DFT results

With r²SCAN+rVV10, we obtain for Rb4InSbBr12 (P4/mmm) an E above hull of 0.0 meV per atom, a cohesion energy of 2.81 eV atom⁻¹, a theoretical density of 4.30 g/cm³ and a ΔHf (incl. SOC) of -1.328 eV atom⁻¹.
With r²SCAN+U, we obtain for Ba5V5O14 (C2/m) a mean Bader atomic volume of barium of 22.7 Å³, a mean Bader atomic volume of vanadium of 7.9 Å³ and a mean Bader atomic volume of oxygen of 14.1 Å³.